Q: What does r2SCAN give for Al2O3 (space group C2/m)?
A: The elastic constant C44 is 100 GPa, the elastic constant C55 is 95.3 GPa, the elastic constant C66 is 145 GPa, the elastic constant C15 is 33.5 GPa, the elastic constant C25 is -38.1 GPa and the elastic constant C35 is -7.5 GPa.

Q: What does r2SCAN give for Al4GaAg8 (space group Amm2)?
A: The elastic constant C44 is 27.8 GPa, the elastic constant C55 is 35.1 GPa and the elastic constant C66 is 39.3 GPa.

Task: estimate the r2SCAN result for SnNiCe (space group Pnma).
Answer: elastic constant C44 36.8 GPa, elastic constant C55 33.9 GPa and elastic constant C66 46.7 GPa

Q: What does r2SCAN give for LaInAs2O8 (space group I-4)?
A: The elastic constant C16 is 17.0 GPa.

Q: What does r2SCAN give for Ga2Cu3CaSb2O12 (space group Pn-3)?
A: The elastic constant C11 is 358 GPa, the elastic constant C12 is 133 GPa and the elastic constant C44 is 103 GPa.

Q: What does r2SCAN give for CdC7H2O6·3H2O (space group P1)?
A: The elastic constant C45 is -5.6 GPa, the elastic constant C46 is 0.0 GPa and the elastic constant C56 is -1.9 GPa.

Task: estimate the r2SCAN result for NiMnSi2 (space group P2_1).
Answer: elastic constant C46 -6.6 GPa

Task: estimate the r2SCAN result for PdRuV (space group Cmc2_1).
Answer: elastic constant C44 73.4 GPa, elastic constant C55 102 GPa and elastic constant C66 72.1 GPa

Task: estimate the r2SCAN result for Ni3Rh3Ir2 (space group C2/m).
Answer: elastic constant C44 162 GPa, elastic constant C55 159 GPa, elastic constant C66 82.0 GPa, elastic constant C15 -2.9 GPa, elastic constant C25 -7.1 GPa and elastic constant C35 7.2 GPa

Task: estimate the r2SCAN result for Al4GeO8 (space group C2/m).
Answer: elastic constant C44 102 GPa, elastic constant C55 97.4 GPa, elastic constant C66 134 GPa, elastic constant C15 -28.1 GPa, elastic constant C25 -14.2 GPa and elastic constant C35 -23.1 GPa

Task: estimate the r2SCAN+rVV10 result for In2LaSr2Sb4 (space group C2/m).
Answer: elastic constant C46 -9.6 GPa

Task: estimate the r2SCAN result for In2CuSc (space group Cmcm).
Answer: elastic constant C11 141 GPa, elastic constant C12 43.3 GPa, elastic constant C13 81.9 GPa, elastic constant C22 141 GPa, elastic constant C23 52.6 GPa and elastic constant C33 130 GPa

Q: What does r2SCAN give for BaNdCuO5B (space group P4bm)?
A: The elastic constant C11 is 267 GPa, the elastic constant C12 is 94.1 GPa, the elastic constant C13 is 58.7 GPa, the elastic constant C33 is 159 GPa, the elastic constant C44 is 47.7 GPa and the elastic constant C66 is 74.1 GPa.

Q: What does r2SCAN give for Ti11Ba2O24 (space group P1)?
A: The elastic constant C11 is 190 GPa, the elastic constant C12 is 93.9 GPa, the elastic constant C13 is 75.1 GPa, the elastic constant C22 is 205 GPa, the elastic constant C23 is 92.2 GPa and the elastic constant C33 is 297 GPa.

Q: What does r2SCAN give for AlLiSe2 (space group Pna2_1)?
A: The elastic constant C11 is 69.7 GPa, the elastic constant C12 is 31.8 GPa, the elastic constant C13 is 21.5 GPa, the elastic constant C22 is 58.6 GPa, the elastic constant C23 is 24.1 GPa and the elastic constant C33 is 75.8 GPa.

Task: estimate the r2SCAN+rVV10 result for C27H18Br2 (space group C2).
Answer: elastic constant C44 1.6 GPa, elastic constant C55 6.6 GPa, elastic constant C66 3.0 GPa, elastic constant C15 -1.0 GPa, elastic constant C25 1.4 GPa and elastic constant C35 0.5 GPa

Q: What does r2SCAN give for Sn7YLa2 (space group Cmmm)?
A: The elastic constant C44 is 26.6 GPa, the elastic constant C55 is 52.6 GPa and the elastic constant C66 is 32.0 GPa.

Q: What does r2SCAN give for Co4IrS8 (space group C2/m)?
A: The elastic constant C44 is 76.7 GPa, the elastic constant C55 is 55.8 GPa, the elastic constant C66 is 57.2 GPa, the elastic constant C15 is 1.3 GPa, the elastic constant C25 is 0.8 GPa and the elastic constant C35 is 4.5 GPa.

Q: What does r2SCAN give for HfCuZn11 (space group C2/m)?
A: The elastic constant C44 is 89.8 GPa, the elastic constant C55 is 72.3 GPa, the elastic constant C66 is 69.8 GPa, the elastic constant C15 is 1.5 GPa, the elastic constant C25 is 0.3 GPa and the elastic constant C35 is -3.3 GPa.

Task: estimate the r2SCAN result for Ti4SiC2Sb (space group P-6m2).
Answer: elastic constant C11 264 GPa, elastic constant C12 100 GPa, elastic constant C13 102 GPa, elastic constant C33 294 GPa and elastic constant C44 118 GPa

Task: estimate the r2SCAN result for ordered ScGa0.25Al0.75 (space group R-3m).
Answer: elastic constant C11 178 GPa, elastic constant C12 47.7 GPa, elastic constant C13 18.9 GPa, elastic constant C33 207 GPa, elastic constant C44 39.8 GPa and elastic constant C14 -37.6 GPa

Q: What does r2SCAN give for Co4FeZr (space group F-43m)?
A: The elastic constant C11 is 238 GPa, the elastic constant C12 is 156 GPa and the elastic constant C44 is 105 GPa.

Q: What does r2SCAN give for W2Bi3SbO12 (space group P1)?
A: The elastic constant C44 is 50.6 GPa, the elastic constant C55 is 68.5 GPa, the elastic constant C66 is 37.6 GPa, the elastic constant C14 is -10.2 GPa, the elastic constant C15 is -2.4 GPa and the elastic constant C16 is 1.6 GPa.

Q: What does r2SCAN give for NiP (space group Pbca)?
A: The elastic constant C44 is 68.3 GPa, the elastic constant C55 is 114 GPa and the elastic constant C66 is 57.1 GPa.

Task: estimate the r2SCAN result for ordered Mg0.5Cd0.5SiP2 (space group I-4).
Answer: elastic constant C11 127 GPa, elastic constant C12 57.1 GPa, elastic constant C13 66.5 GPa, elastic constant C33 100 GPa, elastic constant C44 56.3 GPa and elastic constant C66 49.2 GPa

Q: What does r2SCAN give for Au2Sr2Ba3 (space group C2/m)?
A: The elastic constant C11 is 26.6 GPa, the elastic constant C12 is 9.8 GPa, the elastic constant C13 is 8.4 GPa, the elastic constant C22 is 36.1 GPa, the elastic constant C23 is 10.3 GPa and the elastic constant C33 is 29.0 GPa.

Q: What does r2SCAN give for Cu2AgGeSe4 (space group I-42m)?
A: The elastic constant C11 is 81.2 GPa, the elastic constant C12 is 61.0 GPa, the elastic constant C13 is 57.3 GPa, the elastic constant C33 is 77.3 GPa, the elastic constant C44 is 24.2 GPa and the elastic constant C66 is 31.2 GPa.

Task: estimate the r2SCAN result for AlIrZrMg (space group F-43m).
Answer: elastic constant C11 199 GPa, elastic constant C12 126 GPa and elastic constant C44 102 GPa

Task: estimate the r2SCAN result for θ-TaN (space group P-6m2).
Answer: elastic constant C11 681 GPa, elastic constant C12 214 GPa, elastic constant C13 151 GPa, elastic constant C33 864 GPa and elastic constant C44 250 GPa

Q: What does r2SCAN give for InAuAgY (space group F-43m)?
A: The elastic constant C11 is 112 GPa, the elastic constant C12 is 86.1 GPa and the elastic constant C44 is 43.1 GPa.

Q: What does r2SCAN give for ordered HfCuGe0.5Si0.5As (space group P-4m2)?
A: The elastic constant C11 is 255 GPa, the elastic constant C12 is 81.5 GPa, the elastic constant C13 is 87.3 GPa, the elastic constant C33 is 185 GPa, the elastic constant C44 is 75.1 GPa and the elastic constant C66 is 100 GPa.

Task: estimate the r2SCAN result for YNi3B2 (space group P6/mmm).
Answer: elastic constant C11 309 GPa, elastic constant C12 131 GPa, elastic constant C13 159 GPa, elastic constant C33 298 GPa and elastic constant C44 124 GPa